When Tb5Mn2O12 [C2/m] is calculated with r2SCAN+U, the unit-cell volume is 485.6 Å³ and the number of formula units Z is 2.
When ThCr2Si2-type NpCo₂Si₂ is calculated with SevenNet-l3i5 (machine-learned potential) (remark: not the ground state), the unit-cell volume (10 atoms) is 142.2 Å³ and the volume per atom is 14.22 Å³.
When BaSrAg₂Ge₆ [Amm2, no. 38] is calculated with HSE06, the unit-cell volume is 451.2 Å³ and the number of formula units Z is 2.
When SrCaAg₃ [Cmcm, no. 63] is calculated with PET-MAD-S 1.6 (machine-learned potential), the unit-cell volume (20 atoms) is 533.9 Å³.
When Hf₂ZrTaO₃NS₄ [P1, no. 1] is calculated with r2SCAN, the unit-cell volume (Z = 1) is 181.8 Å³ and the volume per atom is 15.15 Å³.
When Ca3MoO5 [C2/m] is calculated with HSE06, the unit-cell volume (72 atoms) is 957.6 Å³.
We ran PBE on LiW2CN2 [P63/mmc] and found that its unit-cell volume (12 atoms) is 120.0 Å³ and its volume per atom is 10.00 Å³.
When hexagonal PtPb is calculated with RPBE, the unit-cell volume (Z = 2) is 95.24 Å³.
When CsMoBr₄ [P2₁/c, no. 14] is calculated with r2SCAN, the unit-cell volume (Z = 4) is 846.0 Å³.
When LiZnSb [P4/nmm] is calculated with PBE, the unit-cell volume (Z = 2) is 126.8 Å³.
When Pb₆SnS₇ [R-3m, no. 166] is calculated with PET-MAD-S 1.6 (machine-learned potential), the unit-cell volume (hexagonal axes) is 1113 Å³ and the number of formula units Z is 3.
When Na₂CaGeCl₆ [R3, no. 146] is calculated with PBEsol, the unit-cell volume (hexagonal axes) is 758.6 Å³ and the number of atoms in the cell is 30.